Calculated properties

DFT-PBEsol predicts that orthorhombic HfGe [#62] has a cell volume of 142.5 Å³, a number of atoms in the cell of 8 and a volume per atom of 17.81 Å³. MACE-MPA-0 (machine-learned potential) predicts that Nb2CSb MAX phase [#194] has a volume of the unit cell (8 atoms) of 128.8 Å³ and a volume per atom of 16.11 Å³. DFT-r2SCAN gives hexagonal PbTaSe2 [#187] a unit cell volume (4 atoms) of 93.68 Å³. DFT-PBE gives trigonal Cs6Pd2Pt [#164] a unit-cell volume (Z = 1) of 448.3 Å³.